| Crystal | Method | Grain boundary segregation free energy [eV] | E_seg at the most stable site [eV] | Solute misfit volume [Å3] |
|---|---|---|---|---|
| Br dissolved in Au at 600 K | r²SCAN | -0.566 | -0.760 | 8.765 |
| N in Ag at 550 K | r²SCAN | -0.269 | -0.578 | 11.4 |